## La2Mn4Sn4Y in Immm, 6 GPa
DFT (r2SCAN) results
remark: not the ground state
maximum first-shell bond length around yttrium: 3.167 Å
relative change in volume ΔV/V0: -7.726 %